1. MnAu4Ga (space group P-1): DFT-r2SCAN sizes of spin moments (with spin-orbit coupling, Mn) 4.21 μB
2. alpha-VO(TeO3): r²SCAN+U net moment 0.17 μB/atom
3. LaHBr2 (space group P63/mmc), at 600 K: r²SCAN+rVV10 median speed (heat carriers along the worst direction) 1.2 km/s, median lifetime (heat carriers along the worst direction) 19 ps
4. Sr2Ni3P3 (space group Immm): DFT-r2SCAN states at the Fermi level per eV per atom of its element (Sr 4d) 0.19, states at the Fermi level per eV per atom of its element (Ni 3d) 0.67, states at the Fermi level per eV per atom of its element (P 3p) 0.31
5. orthorhombic beryllium silicon nitride, (010) slab, BeSiN2 termination above BeSiN2, from the bulk band edges: DFT-r2SCAN surface ionization energy 7.05 eV
6. ScTaIr2Sb2 (space group Pmn21), holes: HSE06+SOC Seebeck coefficient at 900 K (doping 1e+18 per cm³) 606 μV/K, Seebeck coefficient at 900 K (doping 1e+19 per cm³) 418 μV/K, Seebeck coefficient at 900 K (doping 1e+20 per cm³) 226 μV/K, Seebeck coefficient at 900 K (doping 1e+21 per cm³) 88 μV/K
7. RuGe2 (space group I4/mcm): PET-OMat-S (machine-learned potential) volume 15.8 Å³/atom
8. C8H12O2 (space group P-1): r²SCAN+rVV10 hole mass (at 32° from [11−1]) 5.4 m_e, hole mass (at 10° from [1−11]) 12 m_e
9. CsCe2S6 (space group Immm): r²SCAN+rVV10 magnetisation 0.045 T, spin polarisation at Fermi level 100 %
10. Fr4RuO4 (space group I4/m): DFT-HSE06 calculated band gap 2.08 eV
11. CrTa17N9 (space group Cm), (100) surface: DFT-r2SCAN surface energy 3.13 J/m2
12. Pd2Ge (space group I4/mmm): DFT-r2SCAN field gradient Vzz (Pd) 2.42 ×10²¹ V/m², field gradient's asymmetry (Pd) 0.00, quadrupole coupling size (Pd) 38.5 MHz, highest NQR line (Pd) 11.6 MHz, field gradient Vzz (Ge) -4.05 ×10²¹ V/m², field gradient's asymmetry (Ge) 0.00
13. PbCdSnS3 (space group P3m1), +0.75% biaxial strain in the (0001) plane: HISS (remark: without LO-TO splitting) top optical phonon 257 cm-1
14. Sr(H2SO4)(HSO4)2 (space group P-1): r²SCAN+rVV10 calculated layer band gap 6.93 eV
15. oxammite (C2H10N2O5), at 4 GPa: LAK (remark: doubtful) hole mass (harmonic mean over directions) 4.309 m_e
16. Sc3InS6 (space group R3): DFT-r2SCAN field gradient Vzz (In) 2.52 ×10²¹ V/m², field gradient's asymmetry (In) 0.00, quadrupole coupling size (In) 47.0 MHz, highest NQR line (In) 7.83 MHz